formula  space group  method  result
BiSr₈Sb₃O₂  Amm2, no. 38  DFT-r2SCAN  cell volume V (Z = 2) 872.2 Å³
HfRb₂Te₃O₁₂  R3̄m, no. 166  DFT-r2SCAN  cell volume V (hexagonal axes) 816.5 Å³; number of atoms in the cell 54
RhCoTlO₄  P2₁/m, no. 11  DFT-r2SCAN  volume of the conventional unit cell 190.7 Å³; number of atoms in the cell 14
GaNbO4  F-43m  DFT-HSE06  unit cell volume (24 atoms) 595.0 Å³; volume per atom 24.79 Å³
FeSiO₃ (iron(II) metasilicate)  Pbca, no. 61  MS2  conventional cell volume (Z = 16) 880.0 Å³; volume per atom 11.00 Å³
K3NaS2O8  P-3m1  SevenNet-0+D3(BJ) (machine-learned potential)  volume of the unit cell (14 atoms) 204.6 Å³
TaVPd10  C2/m  DFT-HSE06  volume of the conventional unit cell 360.4 Å³; number of atoms in the cell 24
orthorhombic tridymite (silicon(IV) oxide)  C222₁, no. 20  DFT-PBE  unit cell volume 377.4 Å³; number of atoms in the cell 24
GdEuCe₃Rb₇S₁₂  P2, no. 3  r2SCAN+rVV10  volume of the conventional unit cell (24 atoms) 700.3 Å³
KCrH2F6  C2/c  r2SCAN+U  cell volume 520.4 Å³; number of atoms in the cell 40
Pb₄SeTe₃  R3m, no. 160  DFT-PBE  unit cell volume (hexagonal axes) 1088 Å³; number of formula units Z 3
Ni2CuAl4  I4/mmm  DFT-PBEsol  volume of the unit cell (Z = 2) 187.2 Å³